Calculated properties

Ba3Sb2P (P-62m)
functional: r2SCAN+rVV10 and r2SCAN
electron polaron coupling constant α: 0.768
polaronic binding energy of a conduction electron: 15 meV
polaron mass for electrons: 0.24 m_e
dimensionless Fröhlich hole–phonon coupling constant: 1.04
polaron binding energy Ep (holes): 20 meV
hole polaron effective mass: 0.80 m_e

Ga3Al2P3S3 (Pmm2)
functional: r²SCAN
electron polaron coupling constant α: 0.564
polaronic binding energy of a conduction electron: 25 meV
polaron mass for electrons: 0.52 m_e
dimensionless Fröhlich hole–phonon coupling constant: 1.16
polaron binding energy Ep (holes): 54 meV
hole polaron effective mass: 1.8 m_e

Ba2ZnMoN4 (barium zinc molybdenum nitride) (Pmmn)
functional: r²SCAN
electron polaron coupling constant α: 1.78
polaronic binding energy of a conduction electron: 88 meV
polaron mass for electrons: 1.3 m_e
dimensionless Fröhlich hole–phonon coupling constant: 3.10
polaron binding energy Ep (holes): 157 meV
hole polaron effective mass: 5.4 m_e

tetragonal Lu2Ge2O7
functional: r²SCAN
electron polaron coupling constant α: 1.85
polaronic binding energy of a conduction electron: 118 meV
polaron mass for electrons: 0.59 m_e
dimensionless Fröhlich hole–phonon coupling constant: 7.92
average energy of the polar longitudinal-optic modes: 62 meV

BaCa6O(PO4)4 (R-3m)
functional: r²SCAN
electron polaron coupling constant α: 3.43
polaronic binding energy of a conduction electron: 191 meV
polaron mass for electrons: 1.3 m_e
average energy of the polar longitudinal-optic modes: 53 meV

BaSi7N10 (Pc)
functional: r²SCAN
electron polaron coupling constant α: 2.76
polaronic binding energy of a conduction electron: 149 meV
polaron mass for electrons: 1.4 m_e
dimensionless Fröhlich hole–phonon coupling constant: 5.17
polaron binding energy Ep (holes): 292 meV

AuAsO4 (C2/c)
functional: r²SCAN
electron polaron coupling constant α: 2.15
polaronic binding energy of a conduction electron: 152 meV
dimensionless Fröhlich hole–phonon coupling constant: 2.15
polaron binding energy Ep (holes): 151 meV

HfTeO5 (C2/c)
functional: r²SCAN
electron polaron coupling constant α: 1.98
polaronic binding energy of a conduction electron: 145 meV
polaron mass for electrons: 0.84 m_e
dimensionless Fröhlich hole–phonon coupling constant: 3.74
polaron binding energy Ep (holes): 282 meV
hole polaron effective mass: 5.1 m_e

Pb2SnO4 (P42/mbc)
functional: r²SCAN
electron polaron coupling constant α: 1.34
polaronic binding energy of a conduction electron: 65 meV
polaron mass for electrons: 0.43 m_e
average energy of the polar longitudinal-optic modes: 47 meV

KHg(CN)2I (Cmcm)
functional: r2SCAN+rVV10 and r2SCAN
electron polaron coupling constant α: 6.37
dimensionless Fröhlich hole–phonon coupling constant: 6.27
average energy of the polar longitudinal-optic modes: 14 meV

Cs2Te2 (cesium telluride) (Pbam)
functional: r2SCAN+rVV10 and r2SCAN
electron polaron coupling constant α: 2.97
polaronic binding energy of a conduction electron: 33 meV
polaron mass for electrons: 2.4 m_e
dimensionless Fröhlich hole–phonon coupling constant: 2.33
polaron binding energy Ep (holes): 26 meV
hole polaron effective mass: 1.2 m_e

In3AlAs4 (P-43m)
functional: r2SCAN+rVV10 and r2SCAN
electron polaron coupling constant α: 0.087
polaronic binding energy of a conduction electron: 2.7 meV
polaron mass for electrons: 0.053 m_e
dimensionless Fröhlich hole–phonon coupling constant: 0.287
polaron binding energy Ep (holes): 8.8 meV